crystal	space group	case	method	result
Zr3Cu	P4/mmm	-	r²SCAN	minimum Zr–Cu interatomic distance 2.85 angstrom; first-neighbor distance r(Zr–Zr) 3.18 angstrom
Y2C contact on Ge (111)	-	-	r²SCAN	energy per unit interface area -0.41 J m⁻²
Pb3Si5Ge8	R3m	lattice parameters set to Sn3Si5Ge8 values	r²SCAN+rVV10	D(E) averaged from about 0.4 eV below to about 0.4 eV above E_F 0.130 states/eV per atom
NaTlIn2Cl4	P2/m	-	r²SCAN + SOC	SOC-induced valence-band spin splitting 0.00 meV; linear-in-k valence-band spin-splitting parameter 0.00 eV Å; conduction-electron spin splitting 0.00 meV; conduction-band spin-splitting coefficient α 0.00 eV Å
ZB GaAs	-	H at an interstitial site paired with As-site Se	HSE	spin magnetic moment in the +2 charge state 0 Bohr magnetons; spin magnetic moment in the 0 charge state 0 Bohr magnetons
ordered ScSe0.2S0.8	Immm	(0 1 0) slab, Sc5SeS4-terminated, with Sc5SeS4 beneath	r²SCAN	surface formation energy 0.57 J m⁻²
hexagonal BN (0001)/cubic ZnTe (110) interface	-	-	r²SCAN+rVV10	work of separation 0.218 J m⁻²; closest atomic contact across the interface 3.63 angstrom; potential step due to the interface dipole -0.156 eV
SrCaAg	Cmcm	-	r²SCAN	volume per atom 34.1 Å^3/atom